- PdCuP2O7 (space group C2/c): r2SCAN gap slope with pressure 31.1 meV/GPa, computed gap slope with log volume -1.82 eV, computed least direct gap slope with log volume -2.24 eV, log moment slope with log volume 0.04, hydrostatic bulk modulus 58.4 GPa
- Si2Se3S (space group Cm): r2SCAN+rVV10 gap slope with pressure -251 meV/GPa, computed gap slope with log volume 2.92 eV, computed least direct gap slope with log volume 1.49 eV, hydrostatic bulk modulus 11.6 GPa
- Ga2Sr2O5 (space group Pbca): r2SCAN gap slope with pressure 33.0 meV/GPa, computed gap slope with log volume -2.57 eV, computed least direct gap slope with log volume -2.57 eV, hydrostatic bulk modulus 78.0 GPa
- BiSb3S6 (space group P21/m): r2SCAN+rVV10 gap slope with pressure -71.3 meV/GPa, computed gap slope with log volume 2.28 eV, computed least direct gap slope with log volume 2.08 eV, hydrostatic bulk modulus 32.0 GPa
- betaI-CoLi2SiO4: r2SCAN+U gap slope with pressure 0.0 meV/GPa, computed gap slope with log volume 0.00 eV, computed least direct gap slope with log volume -0.16 eV, log moment slope with log volume 0.04, hydrostatic bulk modulus 96.5 GPa
- Lu2O3 (space group R-3c): r2SCAN gap slope with pressure 0.5 meV/GPa, computed gap slope with log volume -0.09 eV, computed least direct gap slope with log volume -0.09 eV, hydrostatic bulk modulus 162 GPa; vs expt.: Lu2O3 (Mn2O3 type, Ia-3): bulk modulus 139.74 GPa (polycrystal, 293 K, adiabatic, 96% dense, resonance)
- CoSi64 (space group R-3m): r2SCAN gap slope with pressure -9.9 meV/GPa, computed gap slope with log volume 0.97 eV, hydrostatic bulk modulus 97.4 GPa
- Zn2CaF6 (space group P-31m): r2SCAN gap slope with pressure 27.9 meV/GPa, computed gap slope with log volume -2.29 eV, computed least direct gap slope with log volume -2.89 eV, hydrostatic bulk modulus 82.1 GPa
- AuSiP (space group R3m): r2SCAN gap slope with pressure -1.9 meV/GPa, computed gap slope with log volume 0.15 eV, computed least direct gap slope with log volume 3.40 eV, hydrostatic bulk modulus 77.9 GPa
- LaO3 (space group Cmcm): r2SCAN gap slope with pressure 1.6 meV/GPa, computed gap slope with log volume -0.15 eV, computed least direct gap slope with log volume -0.66 eV, log moment slope with log volume 0.20, hydrostatic bulk modulus 92.9 GPa
- Co3Cs2S4 (space group Ibam): r2SCAN gap slope with pressure -62.2 meV/GPa, computed gap slope with log volume 2.10 eV, computed least direct gap slope with log volume 2.22 eV, log moment slope with log volume 0.30, hydrostatic bulk modulus 33.7 GPa
- InRh2Ta2Sb (space group I-42d): r2SCAN gap slope with pressure 1.5 meV/GPa, computed gap slope with log volume -0.27 eV, computed least direct gap slope with log volume -0.27 eV, hydrostatic bulk modulus 178 GPa
- Ca2Nb2O7 (space group C2/m): r2SCAN gap slope with pressure 23.0 meV/GPa, computed gap slope with log volume -2.00 eV, computed least direct gap slope with log volume -1.50 eV, hydrostatic bulk modulus 87.1 GPa
- PdBaTe (space group P-6m2): r2SCAN+rVV10 gap slope with pressure 18.7 meV/GPa, computed gap slope with log volume -1.03 eV, computed least direct gap slope with log volume -1.08 eV, hydrostatic bulk modulus 55.3 GPa
- Ca2Mg2GeSi (space group P4mm): r2SCAN gap slope with pressure -27.3 meV/GPa, computed gap slope with log volume 1.39 eV, computed least direct gap slope with log volume 0.92 eV, hydrostatic bulk modulus 50.9 GPa
- VAgO3 (space group R-3): r2SCAN gap slope with pressure -17.1 meV/GPa, computed gap slope with log volume 2.01 eV, computed least direct gap slope with log volume 1.50 eV, hydrostatic bulk modulus 117 GPa
- Bi2PrO4Br (space group P4/mmm): r2SCAN (remark: 4f levels left out) gap slope with pressure -43.4 meV/GPa, computed gap slope with log volume 2.70 eV, computed least direct gap slope with log volume 2.31 eV, hydrostatic bulk modulus 62.2 GPa
- SiTe (space group Cmc21): r2SCAN+rVV10 gap slope with pressure 47.2 meV/GPa, computed gap slope with log volume -1.08 eV, computed least direct gap slope with log volume -1.80 eV, hydrostatic bulk modulus 22.9 GPa
- AuRb (space group Pm-3m): r2SCAN gap slope with pressure -161 meV/GPa, computed gap slope with log volume 2.57 eV, computed least direct gap slope with log volume 3.23 eV, hydrostatic bulk modulus 15.9 GPa
- Cs2NaMnC6N6 (space group P21/c): r2SCAN gap slope with pressure -22.9 meV/GPa, computed gap slope with log volume 0.45 eV, computed least direct gap slope with log volume 0.45 eV, log moment slope with log volume -0.03, hydrostatic bulk modulus 19.8 GPa
- MoWZn2N4 (space group P-6m2): r2SCAN gap slope with pressure 12.7 meV/GPa, computed gap slope with log volume -3.59 eV, computed least direct gap slope with log volume -3.69 eV, hydrostatic bulk modulus 282 GPa
- EuAt2 (space group P-3m1): r2SCAN+rVV10 gap slope with pressure -180 meV/GPa, computed gap slope with log volume 2.35 eV, computed least direct gap slope with log volume 2.30 eV, log moment slope with log volume -0.01, hydrostatic bulk modulus 13.0 GPa
- C12H16Br2N2Na2O7S2 (space group C2): r2SCAN+rVV10 gap slope with pressure -106 meV/GPa, computed gap slope with log volume 1.19 eV, computed least direct gap slope with log volume 0.97 eV, hydrostatic bulk modulus 11.2 GPa
- Bi2NiInO6 (space group Pc): r2SCAN+U gap slope with pressure -15.0 meV/GPa, computed gap slope with log volume 2.03 eV, computed least direct gap slope with log volume 1.42 eV, log moment slope with log volume 0.66, hydrostatic bulk modulus 135 GPa